Calculations on Zr3AgAu5Al3 (No. 44) with EAM (force field) (remark: without LO-TO splitting) yield a highest zone-center phonon of 204 cm-1.

With r2SCAN+rVV10, we obtain for ZrTi2SSe5 (No. 156) (keeping the ZrSn2SSe5 lattice) (remark: without LO-TO splitting) a highest zone-center phonon of 308 cm-1.

Calculations on TiCuZnCd (No. 47) (keeping the TiCuZnAl lattice) with DFT (r2SCAN) (remark: without LO-TO splitting) yield a highest zone-center phonon of 308 cm-1.

Calculations on PdAuSn6 (No. 148) with SevenNet-0 (machine-learned potential) (remark: without LO-TO splitting) yield a highest zone-center phonon of 152 cm-1.

Calculations on PbHfS3 (No. 62) with r2SCAN+rVV10 (remark: without LO-TO splitting) yield a highest zone-center phonon of 339 cm-1.

Calculations on AlNbO4 (No. 216) with DFT (r2SCAN) (remark: without LO-TO splitting) yield a highest zone-center phonon of 1043 cm-1.

With DFT (r2SCAN), we obtain for Y2PdAg (No. 123) (remark: without LO-TO splitting) a highest zone-center phonon of 173 cm-1.

Calculations on BaTi2SnO6 (No. 160) with r2SCANh (remark: without LO-TO splitting) yield a highest zone-center phonon of 816 cm-1.

With MACE-MPA-0 (machine-learned potential), we obtain for Ag4RhCu (No. 97) (remark: without LO-TO splitting) a highest zone-center phonon of 256 cm-1.

Calculations on V3CP (Cmcm) with DFT (r2SCAN) (remark: without LO-TO splitting) yield a highest zone-center phonon of 749 cm-1.

Calculations on Sc4InN3 (P63/mmc) with DFT (r2SCAN) (remark: without LO-TO splitting) yield a highest zone-center phonon of 586 cm-1.

With rVV10, we obtain for Hf2TiS6 (P-3m1) (+1% biaxial strain in the (0001) plane) (remark: without LO-TO splitting) a highest zone-center phonon of 324 cm-1.

With DFT-LDA, we obtain for AlGaSnI6 (R3) (+1% uniaxial strain along [1-100]) (remark: without LO-TO splitting) a highest zone-center phonon of 384 cm-1.

Calculations on MgAg2ZrSe4 (No. 121) with MACE-MPA-0 (machine-learned potential) (remark: without LO-TO splitting) yield a highest zone-center phonon of 234 cm-1.

With DFT (r2SCAN), we obtain for SrGa2B2O7 (No. 63) (remark: without LO-TO splitting) a highest zone-center phonon of 1398 cm-1.

Calculations on EuAgSeF (No. 129) (uniaxially strained by +1% along [110]) with PET-OMat-S (machine-learned potential) (remark: without LO-TO splitting) yield a highest zone-center phonon of 259 cm-1.